{"compound": "BaYCuSe3", "space_group": "Cmcm", "system": "self-trapped hole", "method": "r2SCAN+rVV10", "remark": "no self-trapped carrier was found", "trapping energy [eV]": 0.00}
{"compound": "Ca7NbSi4O17F", "space_group": "Pc", "system": "small electron polaron", "method": "r²SCAN", "trapping energy [eV]": 1.17, "level below conduction band [eV]": 2.33, "distortion energy [eV]": 1.16}
{"compound": "distorted perovskite SrHfS3", "system": "small hole polaron", "method": "r²SCAN", "remark": "no self-trapped carrier was found", "trapping energy [eV]": 0.00}
{"compound": "Sr4As2O", "space_group": "I4/mmm", "system": "small hole polaron", "method": "r2SCAN+rVV10", "remark": "no self-trapped carrier was found", "trapping energy [eV]": 0.00}
{"compound": "Cs2Ba3Cu2Sb2S10", "space_group": "C2/m", "system": "small electron polaron", "method": "r2SCAN+rVV10", "trapping energy [eV]": 0.77, "level below conduction band [eV]": 1.61, "distortion energy [eV]": 0.84}
{"compound": "CsGaSe3", "space_group": "P21/c", "system": "self-trapped electron", "method": "r2SCAN+rVV10", "trapping energy [eV]": 0.93, "level below conduction band [eV]": 1.94, "distortion energy [eV]": 1.01, "hopping barrier [eV]": 0.47}
{"compound": "C7H6N4Zn", "space_group": "C2/c", "system": "small hole polaron", "method": "r2SCAN+rVV10", "trapping energy [eV]": 0.19, "level above valence band [eV]": 0.52, "distortion energy [eV]": 0.33}
{"compound": "NbSe2Cl2", "space_group": "P-1", "system": "small hole polaron", "method": "r2SCAN+rVV10", "trapping energy [eV]": 0.13, "level above valence band [eV]": 0.45, "distortion energy [eV]": 0.32}
{"compound": "BiScS3", "space_group": "P21/m", "system": "self-trapped hole", "method": "r2SCAN+rVV10", "remark": "no self-trapped carrier was found", "trapping energy [eV]": 0.00}
{"compound": "Ca2Sb2S5", "space_group": "P21/c", "system": "small hole polaron", "method": "r2SCAN+rVV10", "remark": "no self-trapped carrier was found", "trapping energy [eV]": 0.00}
{"compound": "Mg2PN3", "space_group": "Cmc21", "system": "small electron polaron", "method": "r²SCAN", "trapping energy [eV]": 0.02, "level below conduction band [eV]": 2.15, "distortion energy [eV]": 2.13}
{"compound": "orthorhombic SiSe2", "space_group": "Ibam", "system": "small hole polaron", "method": "r2SCAN+rVV10", "remark": "no self-trapped carrier was found", "trapping energy [eV]": 0.00}